full-Heusler Co₂TiSn was studied in r²SCAN, where its calculated density equals 8.50 g/cm³, its formation energy with respect to competing phases equals -68 meV/atom, its cohesive energy equals 4.72 eV atom⁻¹ and its density of states at the Fermi energy equals 0.21 per eV per atom. In the lab, Co2TiSn (Fm-3m) shows a density of 8.49 g/cm³ (AlCu2Mn type, X-ray density). A15 V₃As was studied in GGA-PBE, where its calculated density equals 7.15 g/cm³, its formation energy with respect to competing phases equals -136 meV/atom, its cohesive energy equals 5.23 eV atom⁻¹ and its density of states at the Fermi energy equals 0.45 per eV per atom. Within r²SCAN+U, MnFe₄F₁₅ (C2/c) is found to have a calculated density of 3.66 g/cm³ and a formation energy with respect to competing phases of 1 meV/atom. V₂Rh₄GeAs (P4/mmm) was studied in GGA-PBE, where its calculated density equals 9.80 g/cm³, its cohesive energy equals 5.46 eV atom⁻¹ and its density of states at the Fermi energy equals 0.81 per eV per atom. Rb₃Pd₂CuTe₂ (C2/m) was studied in r²SCAN, where its calculated density equals 5.43 g/cm³, its formation energy with respect to competing phases equals 145 meV/atom and its cohesive energy equals 3.00 eV atom⁻¹. Within r²SCAN, Y₄PtGa₁₂ (Im3̄m) is found to have a calculated density of 7.31 g/cm³, a formation energy with respect to competing phases of 0 meV/atom, a cohesive energy of 3.98 eV atom⁻¹ and a density of states at the Fermi energy of 0.19 per eV per atom. Within r²SCAN, Ba₂MgIrO₆ (Fm3̄m) is found to have a calculated density of 7.38 g/cm³, a formation energy with respect to competing phases of -65 meV/atom and a cohesive energy of 5.31 eV atom⁻¹. Within r²SCAN, MnPdGe (P4/nmm) is found to have a calculated density of 8.25 g/cm³, a formation energy with respect to competing phases of 86 meV/atom, a cohesive energy of 4.05 eV atom⁻¹ and a density of states at the Fermi energy of 0.62 per eV per atom. Within r²SCAN+rVV10, HgBr2 (P42/mnm) is found to have a calculated density of 6.20 g/cm³, a formation energy with respect to competing phases of 29 meV/atom and a cohesive energy of 1.75 eV atom⁻¹. In the lab, HgBr2 (Cmc21) shows a cohesive energy of 1.57 eV per atom (heats of formation). In the lab, HgBr2 (rhombic, Cmc21) shows a density of 6.109 g/cm³ (298 K). Within r²SCAN+U, CrF2 (P-1) is found to have a calculated density of 3.67 g/cm³ and a formation energy with respect to competing phases of 47 meV/atom. Experimentally, CrF2 (monoclinic, P21/c) has a density of 3.79 g/cm³. Within r²SCAN+rVV10, Cs₆PtSeI₂ (P4mm) is found to have a calculated density of 4.70 g/cm³, a formation energy with respect to competing phases of 79 meV/atom and a cohesive energy of 2.71 eV atom⁻¹. Within r²SCAN, Ni₆SnTeSe (I4mm) is found to have a calculated density of 8.69 g/cm³, a formation energy with respect to competing phases of 28 meV/atom, a cohesive energy of 4.18 eV atom⁻¹ and a density of states at the Fermi energy of 0.55 per eV per atom. Within r²SCAN, Sr₂YPaO₆ (Fm3̄m) is found to have a calculated density of 5.95 g/cm³, a formation energy with respect to competing phases of 157 meV/atom and a cohesive energy of 6.60 eV atom⁻¹. Within r²SCAN, AgF₃ (P6₁22) is found to have a calculated density of 4.85 g/cm³, a formation energy with respect to competing phases of -32 meV/atom and a cohesive energy of 2.53 eV atom⁻¹. Within r²SCAN, Ce₂Ni₂Al (P4/mbm) is found to have a calculated density of 7.36 g/cm³, a formation energy with respect to competing phases of 61 meV/atom, a cohesive energy of 4.59 eV atom⁻¹ and a density of states at the Fermi energy of 1.31 per eV per atom. LiCaFeAs₂ (P4/nmm) was studied in GGA-PBEsol, where its calculated density equals 5.01 g/cm³ and its density of states at the Fermi energy equals 0.39 per eV per atom. Mn₂PdH (I4̄m2) was studied in r²SCAN, where its calculated density equals 7.54 g/cm³, its formation energy with respect to competing phases equals 84 meV/atom, its cohesive energy equals 3.44 eV atom⁻¹ and its density of states at the Fermi energy equals 0.34 per eV per atom. CsEuInTe₃ (Cmcm) was studied in GGA-PBE, where its calculated density equals 5.02 g/cm³, its formation energy with respect to competing phases equals 24 meV/atom, its cohesive energy equals 3.08 eV atom⁻¹ and its density of states at the Fermi energy equals 0.70 per eV per atom. Within r²SCAN, IrAlSi (F4̄3m) is found to have a calculated density of 8.64 g/cm³, a cohesive energy of 5.80 eV atom⁻¹ and a density of states at the Fermi energy of 0.52 per eV per atom. Within r²SCAN, NdThP₃Se (P2₁/m) is found to have a calculated density of 6.51 g/cm³. NaNi₂AlO₆ (C2/c) was studied in r²SCAN+rVV10, where its calculated density equals 3.90 g/cm³, its formation energy with respect to competing phases equals 38 meV/atom and its cohesive energy equals 4.91 eV atom⁻¹. LuWB₄ (Cmmm) was studied in GGA-PBE, where its calculated density equals 10.76 g/cm³, its formation energy with respect to competing phases equals 8 meV/atom, its cohesive energy equals 6.84 eV atom⁻¹ and its density of states at the Fermi energy equals 0.06 per eV per atom. Na₄VO₄F (P2₁) was studied in r²SCAN, where its calculated density equals 2.53 g/cm³, its formation energy with respect to competing phases equals 22 meV/atom and its cohesive energy equals 4.56 eV atom⁻¹. Within r²SCAN+rVV10, AgSbP₂S₆ (P2₁) is found to have a calculated density of 3.66 g/cm³, a formation energy with respect to competing phases of 8 meV/atom and a cohesive energy of 3.44 eV atom⁻¹.